DFT results

monoclinic C8H8Br2N4O2Re (C2/c) | r2SCAN+rVV10 | electron density of states mass 6.3 m_e | effective density of conduction states at 300 K 4e+20 per cm³ | distance to the next conduction band of its spin 0.00 eV | distance to the conduction bottom of the other spin 2.86 eV | hole mass 3.2 m_e | hole density of states mass 3.2 m_e
K2CaCoF6 (P2/m) | r2SCAN+U | electron density of states mass 28 m_e | effective density of conduction states at 300 K 3.8e+21 per cm³ | distance to the next conduction band of its spin 0.65 eV | hole density of states mass 24 m_e | effective density of valence states at 300 K 2.9e+21 per cm³ | distance to the next valence band of its spin 0.05 eV
hexagonal Zr2At3Br3 (P-62m) | r2SCAN+rVV10 | electron density of states mass 2.8 m_e | effective density of conduction states at 300 K 1.2e+20 per cm³ | distance to the next conduction band 0.20 eV | hole mass 0.31 m_e | hole density of states mass 2.2 m_e | effective density of valence states at 300 K 8.1e+19 per cm³
monoclinic Ca2LaUO6 (Pc) | r2SCAN+U | electron density of states mass 4.0 m_e | effective density of conduction states at 300 K 2e+20 per cm³ | distance to the next conduction band of its spin 0.00 eV | distance to the conduction bottom of the other spin 0.16 eV | hole density of states mass 25 m_e | effective density of valence states at 300 K 3.2e+21 per cm³
Sr2InS4 (P-1) | r2SCAN+rVV10 | electron density of states mass 2.6 m_e | effective density of conduction states at 300 K 1.1e+20 per cm³ | distance to the next conduction band 0.00 eV | hole mass 2.8 m_e | hole density of states mass 4.5 m_e | effective density of valence states at 300 K 2.4e+20 per cm³
triclinic BaOs2F12 (P-1) | r2SCAN+rVV10 | electron density of states mass 26 m_e | effective density of conduction states at 300 K 3.4e+21 per cm³ | distance to the next conduction band of its spin 0.02 eV | hole density of states mass 26 m_e | effective density of valence states at 300 K 3.4e+21 per cm³ | distance to the next valence band of its spin 0.00 eV
Pt2SeS (P-4m2) | r2SCAN | electron density of states mass 0.83 m_e | effective density of conduction states at 300 K 1.9e+19 per cm³ | distance to the next conduction band 1.38 eV | hole mass 0.88 m_e | hole density of states mass 4.3 m_e | effective density of valence states at 300 K 2.2e+20 per cm³
olivine-type Ca2GeS4 | r2SCAN+rVV10 | electron density of states mass 2.2 m_e | effective density of conduction states at 300 K 8.3e+19 per cm³ | distance to the next conduction band 0.00 eV | hole mass 2.0 m_e | hole density of states mass 4.7 m_e | effective density of valence states at 300 K 2.6e+20 per cm³
triclinic C15H13NO2 (P-1) | r2SCAN+rVV10 | electron density of states mass 6.1 m_e | effective density of conduction states at 300 K 3.8e+20 per cm³ | distance to the next conduction band 0.19 eV | hole mass 5.0 m_e | hole density of states mass 5.1 m_e | effective density of valence states at 300 K 2.9e+20 per cm³
triclinic Tl3RuBr7 (P1) | r2SCAN+rVV10 | electron density of states mass 2.5 m_e | effective density of conduction states at 300 K 9.7e+19 per cm³ | distance to the next conduction band of its spin 0.14 eV | hole mass 3.0 m_e | hole density of states mass 4.3 m_e | effective density of valence states at 300 K 2.3e+20 per cm³
chromium jarosite (KCr3(SO4)2(OH)6) | r2SCAN+U | electron density of states mass 2.4 m_e | effective density of conduction states at 300 K 9.5e+19 per cm³ | distance to the next conduction band of its spin 0.19 eV | distance to the conduction bottom of the other spin 0.22 eV | hole mass 3.6 m_e | hole density of states mass 3.8 m_e
monoclinic vanadium(III) phosphate (VPO4) (Cc) | r2SCAN+U | electron density of states mass 14 m_e | effective density of conduction states at 300 K 1.3e+21 per cm³ | distance to the next conduction band of its spin 0.00 eV | distance to the conduction bottom of the other spin 1.22 eV | hole mass 3.2 m_e | hole density of states mass 3.0 m_e
monoclinic nickel cobalt pyrophosphate (NiCoP2O7) (C2) | r2SCAN+U | electron density of states mass 18 m_e | effective density of conduction states at 300 K 1.9e+21 per cm³ | distance to the next conduction band of its spin 0.20 eV | hole mass 19 m_e | hole density of states mass 18 m_e | effective density of valence states at 300 K 1.9e+21 per cm³
trigonal CaMg2(PO4)2 (P-3) | r2SCAN | electron density of states mass 0.51 m_e | effective density of conduction states at 300 K 9.2e+18 per cm³ | distance to the next conduction band 2.21 eV | hole mass 8.1 m_e | hole density of states mass 15 m_e | effective density of valence states at 300 K 1.5e+21 per cm³
rhombohedral ordered Cd0.5Zn0.5O (R3m) | r2SCAN | electron density of states mass 0.10 m_e | effective density of conduction states at 300 K 8.3e+17 per cm³ | distance to the next conduction band 4.90 eV | hole mass 1.6 m_e | hole density of states mass 3.3 m_e | effective density of valence states at 300 K 1.5e+20 per cm³
monoclinic K3Mg2AsO6 (C2/m) | r2SCAN | electron density of states mass 0.47 m_e | effective density of conduction states at 300 K 8e+18 per cm³ | distance to the next conduction band 2.34 eV | hole mass 3.5 m_e | hole density of states mass 4.6 m_e | effective density of valence states at 300 K 2.4e+20 per cm³
YSe3O9 (Cc) | r2SCAN | electron density of states mass 10 m_e | effective density of conduction states at 300 K 8.2e+20 per cm³ | distance to the next conduction band of its spin 0.00 eV | distance to the conduction bottom of the other spin 3.19 eV | hole mass 13 m_e | hole density of states mass 7.6 m_e
monoclinic Li4MnCr3O8 (C2/m) | r2SCAN+U | electron density of states mass 8.5 m_e | effective density of conduction states at 300 K 6.2e+20 per cm³ | distance to the next conduction band of its spin 1.48 eV | hole mass 10 m_e | hole density of states mass 13 m_e | effective density of valence states at 300 K 1.2e+21 per cm³
orthorhombic germanium diselenide (GeSe2) (Ibam) | r2SCAN+rVV10 | electron density of states mass 0.48 m_e | effective density of conduction states at 300 K 8.4e+18 per cm³ | distance to the next conduction band 2.05 eV | hole mass 1.5 m_e | hole density of states mass 2.6 m_e | effective density of valence states at 300 K 1.1e+20 per cm³
monoclinic RbKAgP (P2_1/m) | r2SCAN+rVV10 | electron density of states mass 0.48 m_e | effective density of conduction states at 300 K 8.3e+18 per cm³ | distance to the next conduction band 0.40 eV | hole mass 4.5 m_e | hole density of states mass 7.4 m_e | effective density of valence states at 300 K 5.1e+20 per cm³
cubic SrPd3O4 (Pm-3n) | HSE06 + SOC | electron density of states mass 0.47 m_e | effective density of conduction states at 300 K 8.1e+18 per cm³ | hole mass 1.1 m_e | hole density of states mass 0.93 m_e | effective density of valence states at 300 K 2.2e+19 per cm³
C9H7N7 (Pc) | r2SCAN+rVV10 | electron density of states mass 2.7 m_e | effective density of conduction states at 300 K 1.1e+20 per cm³ | distance to the next conduction band 0.02 eV | hole mass 12 m_e | hole density of states mass 11 m_e | effective density of valence states at 300 K 8.6e+20 per cm³
CuGaI3Br (P1) | r2SCAN+rVV10 | electron density of states mass 0.93 m_e | effective density of conduction states at 300 K 2.3e+19 per cm³ | distance to the next conduction band 1.50 eV | hole mass 2.2 m_e | hole density of states mass 3.5 m_e | effective density of valence states at 300 K 1.6e+20 per cm³
orthorhombic Ba3Pb2(BO3)3Br (C222_1) | r2SCAN | electron density of states mass 5.1 m_e | effective density of conduction states at 300 K 2.9e+20 per cm³ | distance to the next conduction band 0.02 eV | hole mass 1.3 m_e | hole density of states mass 1.3 m_e | effective density of valence states at 300 K 3.7e+19 per cm³
tetragonal Ta2FeNiSn2 (I-42d) | r2SCAN | electron density of states mass 1.3 m_e | effective density of conduction states at 300 K 3.8e+19 per cm³ | distance to the next conduction band 0.00 eV | hole mass 1.9 m_e | hole density of states mass 7.2 m_e | effective density of valence states at 300 K 4.8e+20 per cm³
tetragonal Cs4TlF5 (I4) | r2SCAN | electron density of states mass 3.7 m_e | effective density of conduction states at 300 K 1.8e+20 per cm³ | distance to the next conduction band 0.27 eV | hole mass 3.2 m_e | hole density of states mass 7.0 m_e | effective density of valence states at 300 K 4.6e+20 per cm³
triclinic C15H9NO4S (P-1) | r2SCAN+rVV10 | electron density of states mass 3.2 m_e | effective density of conduction states at 300 K 1.4e+20 per cm³ | distance to the next conduction band 0.05 eV | hole mass 11 m_e | hole density of states mass 7.2 m_e | effective density of valence states at 300 K 4.9e+20 per cm³
tetragonal MgB2O(OH)6 (P4_2/n) | r2SCAN | electron density of states mass 0.54 m_e | effective density of conduction states at 300 K 9.9e+18 per cm³ | distance to the next conduction band 1.69 eV | hole mass 8.3 m_e | hole density of states mass 7.3 m_e | effective density of valence states at 300 K 5e+20 per cm³
orthorhombic LiGaSiO4 (Pna2_1) | r2SCAN | electron density of states mass 0.48 m_e | effective density of conduction states at 300 K 8.5e+18 per cm³ | distance to the next conduction band 1.49 eV | hole mass 15 m_e | hole density of states mass 21 m_e | effective density of valence states at 300 K 2.5e+21 per cm³
monoclinic Cs3BAs2 (C2/c) | r2SCAN+rVV10 | electron density of states mass 1.2 m_e | effective density of conduction states at 300 K 3.4e+19 per cm³ | distance to the next conduction band 0.26 eV | hole mass 3.1 m_e | hole density of states mass 5.8 m_e | effective density of valence states at 300 K 3.5e+20 per cm³
orthorhombic Gd4Mo4O11 (Pbam) | r2SCAN+U | electron density of states mass 7.0 m_e | effective density of conduction states at 300 K 4.6e+20 per cm³ | distance to the next conduction band of its spin 0.01 eV | hole mass 5.8 m_e | hole density of states mass 6.5 m_e | effective density of valence states at 300 K 4.2e+20 per cm³
rhombohedral RbNa2Cu3P2 (R-3m) | r2SCAN | electron density of states mass 0.33 m_e | effective density of conduction states at 300 K 4.7e+18 per cm³ | distance to the next conduction band 1.13 eV | hole mass 0.50 m_e | hole density of states mass 0.93 m_e | effective density of valence states at 300 K 2.3e+19 per cm³